compound; symmetry; case; functional; remark; result
Mg3 Ni2 Si1; Fd-3m, no. 227; -; r2SCAN; -; "field gradient Vzz (Mg) -1.40 ×10²¹ V/m²; field gradient's asymmetry (Mg) 0.35; quadrupole coupling size (Mg) 6.72 MHz; highest NQR line (Mg) 1.97 MHz; field gradient Vzz (Ni) -3.51 ×10²¹ V/m²; field gradient's asymmetry (Ni) 0.00"
La5 Te8 Y3; R-3m, no. 166; -; r²SCAN+rVV10; -; volume 31.9 Å³/atom
Ga3SbSe2Te4; Pm; -; LDA; -; "median energy of the optical transitions 2.362 eV; hole mass (harmonic mean over directions) 0.403 m_e"
ordered Mg0.2Zn0.8S0.8Se0.2; Imm2, no. 44; (100) surface, 3.9 Å thin film; r²SCAN+SOC; doubtful: it includes the strain energy of another functional's geometry; surface energy 0.43 J/m2